First-principles data

We ran r²SCAN with spin–orbit coupling on conduction-band electrons in ZnSnAsP (space group I2_12_12_1, #24) (remark: The undoped crystal's own electrons and holes change the coefficient by 10 μV/K or more up to 10¹⁸ per cm³ at 900 K, and the second set's often at heavier doping and lower temperature too. Those values hang on the gap, and on giving electrons and holes the same relaxation time. r2SCAN usually makes a gap too narrow. HSE06 gives these bands a gap of 1.13 eV) and found that its 300 K Seebeck coefficient when doped to 1e+18 carriers per cubic centimeter is -154 μV/K, its 300 K Seebeck coefficient when doped to 1e+19 carriers per cubic centimeter is -50 μV/K and its 300 K Seebeck coefficient when doped to 1e+20 carriers per cubic centimeter is -77 μV/K.

We ran HSE06 with spin–orbit coupling on electrons in BaO2 (space group C2/c) and found that its 300 K Seebeck coefficient when doped to 1e+18 carriers per cubic centimeter is -530 μV/K, its 300 K Seebeck coefficient when doped to 1e+19 carriers per cubic centimeter is -334 μV/K, its 300 K Seebeck coefficient when doped to 1e+20 carriers per cubic centimeter is -152 μV/K and its 300 K Seebeck coefficient when doped to 1e+21 carriers per cubic centimeter is -44 μV/K.

When electrons in Cs2LiPO4 (space group Cmc21) is calculated with r²SCAN with spin–orbit coupling, the 300 K Seebeck coefficient when doped to 1e+18 carriers per cubic centimeter is -390 μV/K, the 300 K Seebeck coefficient when doped to 1e+19 carriers per cubic centimeter is -200 μV/K and the 300 K Seebeck coefficient when doped to 1e+20 carriers per cubic centimeter is -62 μV/K.

When holes in ScTaS4 (space group P2/m, #10) is calculated with HSE06 with spin–orbit coupling, the 300 K Seebeck coefficient when doped to 1e+18 carriers per cubic centimeter is 547 μV/K, the 300 K Seebeck coefficient when doped to 1e+19 carriers per cubic centimeter is 352 μV/K, the 300 K Seebeck coefficient when doped to 1e+20 carriers per cubic centimeter is 172 μV/K and the 300 K Seebeck coefficient when doped to 1e+21 carriers per cubic centimeter is 44 μV/K.

We ran r²SCAN with spin–orbit coupling on conduction-band electrons in Y2AgCuO4 (space group P-6m2, #187) and found that its 300 K Seebeck coefficient when doped to 1e+18 carriers per cubic centimeter is -488 μV/K, its 300 K Seebeck coefficient when doped to 1e+19 carriers per cubic centimeter is -292 μV/K, its 300 K Seebeck coefficient when doped to 1e+20 carriers per cubic centimeter is -120 μV/K and its 300 K Seebeck coefficient when doped to 1e+21 carriers per cubic centimeter is -7 μV/K.

When electrons in Mg2Cd2TeSe3 (space group C2) is calculated with HSE06 with spin–orbit coupling, the 300 K Seebeck coefficient when doped to 1e+18 carriers per cubic centimeter is -269 μV/K, the 300 K Seebeck coefficient when doped to 1e+19 carriers per cubic centimeter is -104 μV/K and the 300 K Seebeck coefficient when doped to 1e+20 carriers per cubic centimeter is -27 μV/K.

We ran HSE06 with spin–orbit coupling on holes in CN (space group Pnnm, #58) and found that its 300 K Seebeck coefficient when doped to 1e+18 carriers per cubic centimeter is 447 μV/K, its 300 K Seebeck coefficient when doped to 1e+19 carriers per cubic centimeter is 253 μV/K, its 300 K Seebeck coefficient when doped to 1e+20 carriers per cubic centimeter is 91 μV/K and its 300 K Seebeck coefficient when doped to 1e+21 carriers per cubic centimeter is 21 μV/K.

We ran HSE06 with spin–orbit coupling on conduction-band electrons in GeS2 (space group I-42d, #122) and found that its 300 K Seebeck coefficient when doped to 1e+18 carriers per cubic centimeter is -582 μV/K, its 300 K Seebeck coefficient when doped to 1e+19 carriers per cubic centimeter is -384 μV/K, its 300 K Seebeck coefficient when doped to 1e+20 carriers per cubic centimeter is -192 μV/K and its 300 K Seebeck coefficient when doped to 1e+21 carriers per cubic centimeter is -62 μV/K.

When conduction-band electrons in LaCuSe2 (space group P2_1/c, #14) is calculated with HSE06 with spin–orbit coupling, the 300 K Seebeck coefficient when doped to 1e+18 carriers per cubic centimeter is -389 μV/K, the 300 K Seebeck coefficient when doped to 1e+19 carriers per cubic centimeter is -201 μV/K, the 300 K Seebeck coefficient when doped to 1e+20 carriers per cubic centimeter is -75 μV/K and the 300 K Seebeck coefficient when doped to 1e+21 carriers per cubic centimeter is -38 μV/K.

When holes in Ca2Sn (space group Pnma, #62) is calculated with HSE06 with spin–orbit coupling, the 300 K Seebeck coefficient when doped to 1e+18 carriers per cubic centimeter is 391 μV/K, the 300 K Seebeck coefficient when doped to 1e+19 carriers per cubic centimeter is 202 μV/K and the 300 K Seebeck coefficient when doped to 1e+20 carriers per cubic centimeter is 66 μV/K.

When electrons in Ba2MgGa2P4 (space group C2/m) is calculated with HSE06 with spin–orbit coupling, the 300 K Seebeck coefficient when doped to 1e+18 carriers per cubic centimeter is -525 μV/K, the 300 K Seebeck coefficient when doped to 1e+19 carriers per cubic centimeter is -332 μV/K, the 300 K Seebeck coefficient when doped to 1e+20 carriers per cubic centimeter is -162 μV/K and the 300 K Seebeck coefficient when doped to 1e+21 carriers per cubic centimeter is -22 μV/K.

We ran r²SCAN with spin–orbit coupling on conduction-band electrons in Ca5P3F (space group P6_3/mcm, #193) (remark: The undoped crystal's own electrons and holes change the coefficient by 10 μV/K or more up to 10¹⁸ per cm³ at 900 K, and the second set's often at heavier doping and lower temperature too. Those values hang on the gap, and on giving electrons and holes the same relaxation time. r2SCAN usually makes a gap too narrow. HSE06 gives these bands a gap of 1.33 eV) and found that its 300 K Seebeck coefficient when doped to 1e+18 carriers per cubic centimeter is -638 μV/K, its 300 K Seebeck coefficient when doped to 1e+19 carriers per cubic centimeter is -440 μV/K, its 300 K Seebeck coefficient when doped to 1e+20 carriers per cubic centimeter is -246 μV/K and its 300 K Seebeck coefficient when doped to 1e+21 carriers per cubic centimeter is -73 μV/K.